DFT results

P substituting for N in In3Ga3N2As4 in Cm (1 in 6) was studied in HSE06, where its calculated highest occupied to lowest unoccupied eigenvalue gap equals 0.017 eV.

monoclinic BaCrF₄ in #12 was studied in r2SCAN+U, where its n-type DOS effective mass equals 0.44 m0, its electron effective density of states (Nc) at room temperature equals 7.3e+18 cm⁻³, its energy separation to the next conduction band of the same spin equals 1.53 eV, its energy distance to the bottom of the conduction band of opposite spin equals 0.30 eV, its effective mass (holes) equals 11 m0 and its valence-band density-of-states effective mass equals 6.5 m0.

Within r2SCAN+U, orthorhombic Ba₂Mn₂O₅ in #55 is found to have a Ba-site Vzz of -9.43 ×10²¹ V/m², an asymmetry parameter η of the Ba EFG tensor of 0.10, a magnitude of e²qQ/h at the Ba site of 53.8 MHz, a Ba NQR frequency ν_NQR (highest line) of 26.9 MHz, a Mn-site Vzz of 1.38 ×10²¹ V/m² and an asymmetry parameter η of the Mn EFG tensor of 0.53.

Within optB86b-vdW, trigonal Sb₂Se in #164 is found to have a V/N of 28.9 Å3/atom.

Within r2SCAN+rVV10, tetragonal AuLaSb₂ in #139 is found to have a formation energy from the elements of -0.87 eV/atom.

Within r2SCAN with HSE06 band edges, antisite Mo on the Dy sublattice in monoclinic ClDyMoO₄ in #12 (in the growth regime where the defect forms most readily) is found to have a formation energy at the VBM for charge state +3 of -2.20 eV, a formation energy at the VBM for charge state +2 of -1.62 eV, a formation energy at the VBM for charge state +1 of -0.28 eV, a formation energy at the VBM for charge state 0 of 1.44 eV, a formation energy at the VBM for charge state -1 of 5.45 eV and a formation energy at the VBM for charge state -2 of 9.16 eV.

Within r2SCAN, tetragonal Cr₄ScZr in #119 is found to have a Re εr at 633 nm wavelength of 3.4 and an ε2 at 633 nm of 23.

a Mo₅Si₃(110)/LaNbO₄(110) junction was studied in r2SCAN+rVV10 (remark: this method failed a lab check: work of separation), where its interface separation energy equals 1.32 J m-2.